First-principles data

formula	symmetry	system	method	result
RbNa₂AgBr₄	Cmcm, #63	-	r2SCAN+rVV10	Rb 4p orbital occupancy per atom 6.0; occupied Rb 4p band centre relative to the VBM -9.63 eV; Ag 4d orbital occupancy per atom 9.9; occupied Ag 4d band centre relative to the VBM -2.10 eV; Br 4p orbital occupancy per atom 5.7; occupied Br 4p band centre relative to the VBM -1.57 eV
ordered inverse spinel Mg₂MnO₄	-	evaluated at temperature T = 300 K	r2SCAN+U	κ_lat 26 W m-1 K-1; k_L (no isotope scattering) 26 W m-1 K-1; lattice thermal conductivity at a grain size of 100 nm 12 W m-1 K-1; phonon thermal diffusivity 9.0 mm²/s; volumetric specific heat at constant volume 2.86 MJ/(m³ K); heat-capacity-weighted anharmonic linewidth-to-frequency ratio in percent 0.63